Computed values

r²SCAN+D3(BJ)-ATM gives InRh$_{4}$Se$_{8}$ [F$\bar{4}$3m] a unit-cell volume of 1174 Å³ and a number of atoms in the cell of 52.

r²SCAN+SOC predicts that TaMoGe2Si2 [Amm2] has a unit-cell volume (12 atoms) of 177.0 Å³ and a volume per atom of 14.75 Å³.

r²SCAN predicts that Ti$_{3}$CN$_{2}$ [Immm] has a unit-cell volume of 116.2 Å³, a number of formula units Z of 2 and a volume per atom of 9.680 Å³.

LDA gives ZnHgSSe [R3m] a unit-cell volume (hexagonal axes) of 278.4 Å³, a number of atoms in the cell of 12 and a volume per atom of 23.20 Å³.

PBEsol gives IrCr$_{5}$ [P4/mmm] a unit-cell volume (6 atoms) of 70.05 Å³.

CHGNet 0.3.0 (machine-learned potential) predicts that Ag has a unit-cell volume (4 atoms) of 71.94 Å³ and a volume per atom of 17.98 Å³.

r²SCAN gives TiGe3 [Cmcm] a unit-cell volume (16 atoms) of 268.2 Å³ and a volume per atom of 16.76 Å³.

r²SCAN predicts that PdRuSc$_{2}$ [P4/mmm] has a unit-cell volume of 67.91 Å³ and a number of atoms in the cell of 4.